DFT results

HSE06 gives C3 N6 Sc2 (R-3c) a calculated least direct gap of 4.71 eV.